When electrons in the conduction band of tetragonal RuAl2 [I4/mmm] is calculated with r²SCAN + SOC (remark: The undoped crystal's own electrons and holes change the coefficient by 10 μV/K or more up to 10²⁰ per cm³ at 300 K, up to 10²¹ at 600 K and up to 10²¹ at 900 K, and the second set's often at heavier doping and lower temperature too. Those values, of which some even have their sign reversed, hang on the overlap, and on giving electrons and holes the same relaxation time. HSE06 gives these bands a gap of 0.45 eV), the highest power factor over relaxation time (300 K) is 29 ×10¹⁰ W/(m K² s), the highest power factor over relaxation time (600 K) is 68 ×10¹⁰ W/(m K² s) and the highest power factor over relaxation time (900 K) is 67 ×10¹⁰ W/(m K² s). We ran r²SCAN+U on tetragonal LiGaV4O8 [I-4] and found that its mean on site force constant (Li) is 76 N/m, its mean on site force constant (Ga) is 306 N/m, its mean on site force constant (V) is 315 N/m and its mean on site force constant (O) is 225 N/m. When cubic ordered CdTe0.75Se0.25 [P-43m] (+0.8% (001) biaxial strain) is calculated with DFT-r2SCAN, the hole mass (harmonic mean over directions) is 0.216 m_e, the energy relative to the unstrained cell is 0.432 meV/atom and the mean in-plane stress, positive in tension is 0.315 GPa. When As2Te3 (001) (C2/m) with a SrNb6O16 (010) (Amm2) overlayer is calculated with r²SCAN+rVV10, the work of separation is 0.616 J/m², the shortest distance across is 1.78 Å and the interface dipole is 0.497 eV. When cubic Y12Cu6Al [Im-3] is calculated with DFT-r2SCAN, the bulk modulus is 58 GPa. When rhombohedral Rb3BiF6 [R3] is calculated with SevenNet-l3i5 (machine-learned potential), the bulk modulus is 25 GPa. When Hf3AlN [Cmcm] is calculated with DFT-r2SCAN, the formation energy is -1.1 eV/atom. When SrCaCdBr6 [P-31c] is calculated with r²SCAN+rVV10, the electrons per atom (filled shells, Cd 4d) is 10, the band centre from the valence band top (filled shells, Cd 4d) is -6.87 eV, the electrons per atom (filled shells, Br 4p) is 5.7 and the band centre from the valence band top (filled shells, Br 4p) is -1.14 eV. When Pt (110) (Fm-3m) on top of LuTaO4 (010) (P2/c) is calculated with r²SCAN+rVV10 with HSE06 band edges (remark: this method failed a lab check: a barrier's change between two metals on one substrate), the electron barrier is 1.81 eV and the hole barrier is 3.90 eV. We ran DFT-r2SCAN on tetragonal YFe2Co2 [I4/mmm] and found that its states at the Fermi level is 0.56 per eV per atom. We ran DFT-HSE06 on rhombohedral K2Po(OH)6 [R-3] and found that its calculated least direct gap is 4.49 eV, its calculated band gap with spin-orbit coupling is 3.39 eV and its calculated least direct gap with spin-orbit coupling is 3.66 eV. We ran r²SCAN shifted to the HSE06 gap on monoclinic Ba2LaRuO6 [C2/m] and found that its calculated onset above band gap is 0.60 eV, its onset of direct absorption at 10 per μm is 3.09 eV, its direct absorption at 589 nm is 0.00 per μm and its efficiency of an ideal solar cell 0.5 μm thick by direct absorption is 4.4 %.